DFT results

La3 Pu1 S8 Tl4 in R-3m, No. 166 was studied in r²SCAN+rVV10 shifted to the HSE06 gap, where its theoretical onset above band gap equals 0.45 eV, its onset of direct absorption at 10 per μm equals 4.25 eV, its direct absorption at 589 nm equals 0.00 per μm and its efficiency of an ideal solar cell 0.5 μm thick by direct absorption equals 2.3 %.